DFT results

Formula & Symmetry & Method & Result \\
\hline
Ga3Al2As2Sb3 & Imm2 & PBE+D3 & unit cell volume 542.3 Å³; number of formula units Z 2 \\
cesium beryllium titanium sulfide (Cs$_{2}$BeTiS$_{4}$) & Fddd & PBE & unit cell volume (Z = 8) 1992 Å³ \\
Mn7InN2 & P4/mmm & r²SCAN & unit cell volume 130.3 Å³; number of atoms in the cell 10; volume per atom 13.03 Å³ \\
antipovite (Cu$_{5}$O$_{2}$(PO$_{4}$)$_{2}$) & - & r2SCAN+U & unit cell volume 193.5 Å³; number of atoms in the cell 17 \\
CrMoO6 & Pm & r2SCAN+rVV10 & unit cell volume 113.3 Å³; number of formula units Z 1 \\
Ag6AlAs & Pmm2 & PBE & unit cell volume (8 atoms) 141.8 Å³ \\
Y3Si & Pm-3m & PET-OMat-S (machine-learned potential) & unit cell volume 101.2 Å³; number of atoms in the cell 4 \\
Ni-Al compound NiAl & P6/mmm & EAM (force field) & unit cell volume 81.80 Å³; number of atoms in the cell 6; volume per atom 13.63 Å³ \\
Fe-Co compound FeCo$_{6}$ & R$\bar{3}$m & PBEsol & unit cell volume (hexagonal axes) 220.9 Å³; number of atoms in the cell 21 \\
Nb-Co-Ni-Al compound Nb$_{4}$Co$_{3}$Ni$_{3}$Al$_{2}$ & Pm & r2SCAN+rVV10 & unit cell volume 156.6 Å³; number of formula units Z 1; volume per atom 13.05 Å³ \\
Nb-Pd compound Nb$_{3}$Pd & Cmmm & PET-MAD-S 1.6 (machine-learned potential) & unit cell volume 137.9 Å³; number of formula units Z 2; volume per atom 17.24 Å³ \\
CsK$_{4}$CuO$_{2}$Se & P4/mmm & PBEsol+D3 & unit cell volume 252.8 Å³; number of atoms in the cell 9 \\
mercury zinc sulfide (HgZnS$_{2}$) & P6$_{3}$mc & r²SCAN & unit cell volume 180.8 Å³; number of formula units Z 2 \\
TiCrAs2 & P-3m1 & r²SCAN & unit cell volume (Z = 1) 68.20 Å³; volume per atom 17.05 Å³ \\
potassium telluride (K$_{5}$Te$_{3}$) & I4/m & r²SCAN & unit cell volume (Z = 4) 1219 Å³; volume per atom 38.09 Å³ \\
In3S4 & Fd-3m & r²SCAN & unit cell volume 1348 Å³; number of atoms in the cell 56 \\
lonsdaleite (C) & - & GFN1-xTB (tight binding) & unit cell volume 22.32 Å³; number of atoms in the cell 4 \\
CuTaO$_{3}$F & P$\bar{1}$ & r2SCAN+U & unit cell volume 149.9 Å³; number of formula units Z 2 \\
tungsten ruthenium nitride (WRu$_{5}$N$_{3}$) & P3m1 & MACE-MPA-0 (machine-learned potential) & unit cell volume (9 atoms) 104.7 Å³ \\
calcium palladium tin antimonide (Ca$_{2}$Pd$_{4}$SnSb$_{3}$) & P$\bar{4}$m2 & r²SCAN & unit cell volume 224.1 Å³; number of atoms in the cell 10 \\
cesium hafnium titanium bromide (Cs$_{2}$HfTiBr$_{6}$) & P$\bar{3}$m1 & PBEsol & unit cell volume (10 atoms) 306.5 Å³ \\
Li8Fe3Pt3Si2 & R32 & PBE & unit cell volume (hexagonal axes) 667.7 Å³; number of formula units Z 3 \\
LaFeGe3 & I4mm & PBEsol & unit cell volume 183.5 Å³; number of formula units Z 2; volume per atom 18.35 Å³ \\
CrVSe$_{2}$Te$_{2}$ & P$\bar{6}$m2 & rev-vdW-DF2 & unit cell volume (6 atoms) 130.2 Å³ \\